Computed values

compound	symmetry	case	method	remark	result
Ce₃CmZr₄O₁₄	R3̄m	-	r²SCAN+U	-	site moments (Ce) 0.94 μB; site moments (Cm) 6.37 μB
F₆IrRb₂	Fm3̄m	-	MVS	doubtful: the average over energy may be far from the value at the Fermi level itself, and can even change the other way	density of states within about 0.4 eV of the Fermi level 0.484 states/eV per atom; spin polarisation near the Fermi level -91.22 %
Cu₂MnPt₅	I4/mmm	-	DFT (r2SCAN)	-	log moment slope with log volume 0.41; hydrostatic bulk modulus 218 GPa
zinc selenide (110)/potassium telluride (110) junction	-	-	r²SCAN+rVV10	-	work of separation 0.507 J/m²; shortest distance across 2.71 Å; interface dipole 2.14 eV
(110)-oriented Ag₂Gd surface	I4/mmm	13.0 Å thick film	DFT (PBEsol)	-	density of states within about 0.2 eV of the Fermi level 1.062 states/eV per atom; spin polarisation near the Fermi level -40.95 %; largest spin moment on one atom 7.001 μB
AuNb₁₄Ta	P4/mmm	-	DFT (r2SCAN)	-	resistivity times mean free path along worst axis 7.59 ×10⁻¹⁶ Ω m²
BaGeTeO6	P-6c2	N on O's site	r²SCAN with HSE06 band edges	-	transition level above valence band (+1/0) 1.31 eV; transition level below conduction band (+1/0) 3.64 eV; transition level above valence band (0/-1) 2.91 eV; transition level below conduction band (0/-1) 2.04 eV
GaInO₄Zn	P2/m	(F(O)–N(O)) defect complex, ordered arrangement of the alloy atoms	hybrid DFT (HSE06)	-	binding energy (positive if they attract) (F_O(+1) + N_O(0) → F_O–N_O(+1)) 0.04 eV; binding energy (positive if they attract) (F_O(+1) + N_O(-1) → F_O–N_O(0)) 0.62 eV